First-principles data

| crystal | space group | functional | energy above hull [meV/atom] | density [g/cm³] |
|---|---|---|---|---|
| monoclinic CaMn3O(PO4)3 | P2_1/m | r2SCAN+U | 3 | 3.61 |